PBEsol predicts that TiSiC2 (P-4m2, #115) has a Hill shear modulus of 72.45 GPa, an E_Hill of 193.2 GPa, an elastic tensor component C11 of 367.1 GPa, an elastic tensor component C12 of 59.94 GPa and an elastic tensor component C13 of 144.1 GPa. PBE+D3(BJ) gives a sheet of BiSbSe3 (two stacked monolayers, same orientation, selenium above deeper-lying selenium) a binding energy per unit area between the two layers of 0.403 J/m2. r2SCAN predicts that Li2CdSiO4 (Pmn21, #31) has an optical permittivity ε_opt of 3.05, a min ω_opt(Γ) of 79 cm⁻¹, a maximum zone-center phonon frequency with LO-TO splitting of 988 cm⁻¹ and an average frequency of the IR-active modes of 253 cm⁻¹. HSE06 gives Sr4SnS5 (I4/m, #87) a calculated band gap of 2.2 eV.